Calculated properties

According to r²SCAN+U, a MnGe2F6(001) slab (C2/c) (terminated by F over GeF2) has a local moment on the manganese atoms nearest the surface of 4.17 μ_B.
According to r2SCAN, a LaMn2Si2B(001) slab (P4/mmm) (terminated by half a plane of La over Si) has a local moment on the manganese atoms nearest the surface of 2.69 μ_B.
According to r2SCAN, an YbSe2(100) slab (P4/nmm) (terminated by YbSe2 over YbSe2) has a local moment on the ytterbium atoms nearest the surface of 0.44 μ_B.
According to r2SCAN, a triclinic potassium gadolinium double molybdate(01-1) slab (terminated by O over 2 O) has a local moment on the gadolinium atoms nearest the surface of 6.84 μ_B.
According to r²SCAN+rVV10, a C16H12CoN6S2(110) slab (C2/c) (terminated by S over H and CH2) has a local moment on the cobalt atoms nearest the surface of 2.50 μ_B.
According to r2SCAN, the (10-1) surface of Zr4Co2In5 (P2/m) (ending in In over In) has a local moment on the cobalt atoms nearest the surface of 0.94 μ_B.
At the r²SCAN+U level, a Mg4MnO5(101) slab (C2/m) (terminated by Mg4MnO5 over Mg4MnO5) shows a local moment on the manganese atoms nearest the surface of 4.21 μ_B.
At the r²SCAN+U level, a FeAlF6(01-12) slab (R-3) (terminated by F over 2 F) shows a local moment on the iron atoms nearest the surface of 4.03 μ_B.